First-principles data

C₂₄H₂₂CuN₄O₁₀S₂ (P1̄, #2) | r2SCAN+rVV10 | field gradient Vzz (Cu) -15.0 ×10²¹ V/m² | field gradient's asymmetry (Cu) 0.29 | quadrupole coupling size (Cu) 80.0 MHz | highest NQR line (Cu) 40.6 MHz | field gradient Vzz (S) 0.35 ×10²¹ V/m² | field gradient's asymmetry (S) 0.21
Ni₂Fe₃Ti(PO₄)₆ (R3, #146) | r2SCAN+U | field gradient Vzz (Ti) 0.29 ×10²¹ V/m² | field gradient's asymmetry (Ti) 0.00 | quadrupole coupling size (Ti) 1.72 MHz | highest NQR line (Ti) 0.369 MHz
Cs₂Hg₃Sn₂S₈ (P1̄, #2) | r2SCAN+rVV10 | field gradient Vzz (Cs) -2.26 ×10²¹ V/m² | field gradient's asymmetry (Cs) 0.24 | quadrupole coupling size (Cs) 0.188 MHz | highest NQR line (Cs) 0.040 MHz | field gradient Vzz (Sn) 4.85 ×10²¹ V/m² | field gradient's asymmetry (Sn) 0.76
LiZnPO4·H2O (Pna21) | DFT-r2SCAN | field gradient Vzz (Li) -0.063 ×10²¹ V/m² | field gradient's asymmetry (Li) 0.35 | quadrupole coupling size (Li) 0.061 MHz | highest NQR line (Li) 0.031 MHz | field gradient Vzz (Zn) -2.38 ×10²¹ V/m² | field gradient's asymmetry (Zn) 0.37